Within r2SCAN+rVV10, CdZnTe2 (R3m) is found to have a S_vib(50 K) of 36.4 J/(mol K), a S_vib(100 K) of 80.8 J/(mol K), a S_vib(200 K) of 141.2 J/(mol K), a S_vib(298 K) of 179.2 J/(mol K), a S_vib(600 K) of 247.6 J/(mol K) and a S_vib(1000 K) of 298.4 J/(mol K).
Within PBEsol+DMFT, AgFeSnSe4 (Imma) ((001) biaxial strain, ε∥ = +2%, ε⊥ = 0) is found to have a Sommerfeld coefficient γ of 38.276 mJ/(mol K²).
Within r2SCAN+rVV10, KVH2Cl8 (P-1) is found to have a S_vib(50 K) of 74 J/(mol K), a S_vib(100 K) of 170 J/(mol K), a S_vib(200 K) of 313 J/(mol K), a S_vib(298 K) of 413 J/(mol K), a S_vib(600 K) of 601 J/(mol K) and a S_vib(1000 K) of 745 J/(mol K).
Within r²SCAN, AgAuIn (P4/nmm) is found to have a hull distance of 86 meV atom⁻¹, a cohesive energy (E_coh) of 3.00 eV/atom, a N(EF) of 0.34 per eV per atom, a band value of the electronic specific heat coefficient of 2.43 mJ/(mol K²), a theoretical density of 11.96 g/cm3 and a spin-orbit-corrected formation energy per atom of -0.104 eV/atom.
SiO2 (I41/amd) was studied in r²SCAN, where its min. optical phonon freq. at Γ (imag. as negative) equals 355.3 cm^-1, its orientation-averaged linear thermal expansion coefficient αL(300 K) equals 3.320 ppm/°C, its mode-averaged Grüneisen parameter at T = 300 K equals 0.919, its molar heat capacity at constant pressure and 300 K equals 42.12 J/(mol K) and its entropy at 298.15 K equals 27.228 J/(mol K). As measured, SiO2 (alpha quartz, P3121) has a standard entropy of 41.84 J/(mol K). As measured, SiO2 (amorphous, fused quartz fiber) has a linear thermal expansion coefficient of 0.54 10⁻⁶/K. As measured, SiO2 (quartz, P3121) has a heat capacity of 45 J/(mol K) (273 K, approximate value, temperature nominal). As measured, SiO2 (α, P3121) has a Grüneisen parameter of 0.7 (high-temperature limit, thermal expansion data).
Within r²SCAN, Sc2Ni2Si3 (Cmcm) is found to have a hull distance of 15 meV atom⁻¹, a cohesive energy (E_coh) of 5.31 eV/atom, a N(EF) of 0.43 per eV per atom, a band value of the electronic specific heat coefficient of 7.07 mJ/(mol K²) and a theoretical density of 4.72 g/cm3.
K4HgP2 (R-3m) was studied in r2SCAN+rVV10, where its molar heat capacity at constant volume at 50 K equals 82.6 J/(mol K), its molar heat capacity at constant volume at 100 K equals 133.0 J/(mol K), its molar heat capacity at constant volume at 200 K equals 160.3 J/(mol K), its molar heat capacity at constant volume at 298 K equals 168.0 J/(mol K), its molar heat capacity at constant volume at 600 K equals 172.9 J/(mol K) and its molar heat capacity at constant volume at 1000 K equals 173.6 J/(mol K).
Within r²SCAN, BaZn2Si2 (I4/mmm) is found to have a density ρ at T = 300 K of 5.19 g/cm3, a static bulk modulus of 67 GPa, a volumetric elastic modulus at 0 K of 66 GPa, a volumetric elastic modulus at 300 K of 63 GPa, a heat capacity Cp at 300 K of 120.0 J/(mol K) and a gravimetric heat capacity (T = 300 K) of 0.370 J/g·K.